First-principles data

| Formula | Space group | Theory | C13 [GPa] | C33 [GPa] | C44 [GPa] | Poisson's ratio (Hill) | Aggregate compressional wave velocity VP [km/s] | Speed of sound (shear waves, polycrystal) [km/s] |
|---|---|---|---|---|---|---|---|---|
| MoP | I41md | DFT (PBEsol) | 167.6 | 326.5 | 111.8 | 0.284 | 7.345 | 4.036 |